DFT results

1. TaSbF10 (space group P-1, no. 2): r²SCAN+rVV10 (remark: without LO-TO splitting) ω_max(Γ) 769 cm⁻¹
2. Mn4AuAlC2 (space group P-6m2, no. 187): r2SCAN formation energy per atom -0.2 eV atom⁻¹